Computed values

rhombohedral MgZn₄Se₅ [R3̄m, no. 166] by optB86b-vdW+U -> density of states within about 0.2 eV of the Fermi energy 0.228 states/eV per atom
monoclinic InMoN₂ [C2/m, no. 12], no spin by DFT-r2SCAN -> heat of formation -0.3 eV atom⁻¹